Computed values

When Ca3STe2 [P-3m1] is calculated with M06-SX, the calculated electronic band gap is 2.41 eV.